Computed values

Compound; Space group; Case; Functional; Remark; Result
Cs2LiAs; Cmcm; -; r2SCAN+rVV10; -; "hull distance 0.0 meV per atom; energy of cohesion 2.16 eV atom⁻¹; ρ 3.96 g/cc"
TlAg₁₆Al₁₅Te₈S₂₄; P1; -; r2SCANh; -; net magnetic moment μ 0.0 μ_B/atom
amorphous 50Sc₂O₃–50Ta₂O₅ (mol%); -; -; r2SCAN+rVV10; a learned potential made the glass; "Cahill-Pohl lower limit to the thermal conductivity at 300 K 0.98 W/m·K; high-temperature amorphous limit of thermal conductivity (Cahill–Pohl) 1.1 W/m·K; longitudinal speed of sound 5.15 km s⁻¹; transverse acoustic velocity 2.69 km s⁻¹"
Tl₃In₃CrCl₈; C2/m; -; r2SCAN+U+rVV10; -; "Cr–Cl nearest-neighbor distance 2.44 Å; In–Cl nearest-neighbor distance 3.11 Å; Tl–Cl nearest-neighbor distance 3.13 Å"
ordered Ta₀.₂₅Nb₀.₇₅CoP; Pm; -; r2SCAN meta-GGA; -; V/N 13 Å^3/atom
Ba₂LuNpO₆; Fm3̄m; -; r2SCAN+U; -; "Np–O nearest-neighbor distance 2.14 Å; Lu–O nearest-neighbor distance 2.19 Å; Ba–O nearest-neighbor distance 3.06 Å"
ScCo/c-BN (001) Schottky junction; -; -; r2SCAN meta-GGA; -; interfacial energy 3.36 J/m2
TiTaW₂Mo₄; R3̄m; -; PET-OMat-S (machine-learned potential); -; K0 237 GPa
CaSnF₄; P4/mmm; -; r2SCAN meta-GGA; -; "density of states effective mass for electrons 0.66 m_e; conduction band effective density of states Nc at 300 K 1.4e+19 cm^-3; energy separation to the next conduction band 2.46 eV; valence-band hole effective mass 3.2 m_e; hole DOS effective mass 4.3 m_e; Nv at 300 K 2.3e+20 cm^-3"
YPt₂ZnGa₂; P3̄m1; -; r2SCAN meta-GGA; -; bulk resistivity times mean free path along the axis where the product is largest 16.4 ×10⁻¹⁶ Ω m²
CrAu₆Zn₂; P1̄; -; r2SCAN meta-GGA; -; DOS at the Fermi level 0.29 per eV per atom
CaOCl; C2/m; -; MN15-L; -; effective mass of electrons 1.09 m_e
In2Te2S; C2/m; -; r2SCAN+SOC; -; intrinsic conductivity per unit relaxation time (σ/τ) at T = 900 K 0.0012 ×10¹⁸ per Ω m s
Zn₂VO(PO₄)₂; I4cm; -; r2SCAN+U+rVV10; -; net magnetic moment μ 0.0 μ_B/atom
Tl₂NpF₆; Cmcm; -; r2SCAN meta-GGA; -; "hull distance 0.0 meV per atom; energy of cohesion 4.64 eV atom⁻¹; ρ 8.05 g/cc; ΔEf with SOC -3.063 eV atom⁻¹"
B-vanadium pentoxide(001) surface; -; O-terminated, with O beneath; r2SCAN meta-GGA; -; surface formation energy 0.4 J/m2
MgTiN₂; Pmc2₁; -; r2SCAN meta-GGA; -; "ρ 3.64 g/cc; decomposition energy (negative if stable) 48 meV per atom; energy of cohesion 5.51 eV atom⁻¹"
K₂Ga₂As₃; P2₁/c; uniaxial [100] strain of +2.25%; DFT-LDA; -; effective mass of electrons 0.12 m_e
CrGeTe₄; Imma; -; r2SCAN+rVV10; -; "bulk resistivity times mean free path along the axis where the product is largest 33.4 ×10⁻¹⁶ Ω m²; spin polarisation of the current 16 %"
La₂Rh₃; Cmce; -; r2SCAN meta-GGA; -; "interband contribution to ε2 at 0.5 eV 48; interband contribution to ε2 at 0.75 eV 47; interband contribution to ε2 at 1 eV 40; interband contribution to ε2 at 1.25 eV 29; interband contribution to ε2 at 1.5 eV 31; interband contribution to ε2 at 2 eV 26"
MgAg₂SiSe₄; I4̄2m; Cu incorporated on the Ag sublattice, doped with 25% copper; LMBJ; -; "calculated widest band gap in the vicinity of the Fermi level 1.520 eV; calculated occupied-unoccupied gap 1.520 eV"
Sc₃VO₆; R3̄; -; r2SCAN+U; -; "number of 3d electrons per scandium atom in filled states 1.2; mean energy of the filled scandium 3d states measured from the valence band edge -4.62 eV; number of 3d electrons per vanadium atom in filled states 3.1; mean energy of the filled vanadium 3d states measured from the valence band edge -2.55 eV; number of 2p electrons per oxygen atom in filled states 5.0; mean energy of the filled oxygen 2p states measured from the valence band edge -4.20 eV"
GaAlBAs3; P3m1; -; DFT (PBEsol); -; "elastic tensor component C33 196.1 GPa; elastic tensor component C44 44.01 GPa; Poisson's ratio (Voigt–Reuss–Hill average) 0.245; theoretical Vickers hardness (Hv, empirical model) 7.611 GPa; speed of sound (longitudinal, polycrystalline) 5.649 km s⁻¹; transverse elastic wave velocity in the polycrystal 3.280 km s⁻¹"
CaPdAl; P4/nmm; -; r2SCAN meta-GGA; -; "D(E) averaged from about 0.2 eV below to about 0.2 eV above EF 0.530 states/eV per atom; direction-averaged Drude plasma frequency 5.365 eV; unscreened plasma energy in the basal plane 6.233 eV; Drude plasma frequency for light polarized along c 2.944 eV; ⟨ρλ⟩ (orientational average) 12.12 10⁻¹⁶ Ω m²; in-plane ρ0 × λ (⊥ c) 9.174 10⁻¹⁶ Ω m²"
Re5B7; P63/mmc; -; r2SCAN meta-GGA; -; net magnetic moment μ 0.0 μ_B/atom
Na₄Sc₃TcO₈; R3̄m; -; r2SCAN shifted to the HSE06 gap; -; "calculated absorption onset energy minus bandgap 0.18 eV; optical absorption edge at 10 μm⁻¹ (direct transitions only) 2.09 eV; η_max of an ideal 0.5 μm thick solar cell (direct transitions only) 10.1 %"
YFeOs; Pnma; -; r2SCAN meta-GGA; -; K0 130 GPa
MgCrVO4; Imma; -; r2SCAN+U; without LO-TO splitting; highest optical phonon frequency at Γ 678 1/cm
MoP; P-6m2; +1% biaxial strain in the (11-20) plane; PET-MAD-S 1.6 (machine-learned potential); -; "total energy per atom referenced to zero strain 4.059 meV per atom; average in-plane normal stress (+ tensile, − compressive) 4.381 GPa"
hexagonal boron nitride; P6₃/mmc; interstitial In diffusion, charge state +1; HSE06 hybrid DFT; -; Em in the (0 0 1) plane 0.15 eV
R-3m Sr2NI(0001) on I41/amd ZrSiO4(100); -; -; r2SCAN+rVV10 with HSE06 band edges; -; "valence-band offset (Sr₂NI minus ZrSiO₄) 2.87 eV; conduction-band offset (Sr₂NI minus ZrSiO₄) -0.816 eV"
CaCu2Si2; I4/mmm; -; r2SCAN meta-GGA; -; electron-phonon resistivity at 300 K 8 micro-ohm cm